DFT results

formula  space group  method  hyperbolic bandwidth [eV]  average interband dielectric loss factor ε″ over the 800–2500 nm band
MgIn2Ga  P4/mmm  DFT (r2SCAN)  0.00  86